Calculations on zinc-blende MgSe [F-43m] with PET-OMat-S+D3(BJ) (machine-learned potential) yield a unit cell volume (Z = 4) of 207.1 Å³ and a volume per atom of 25.88 Å³.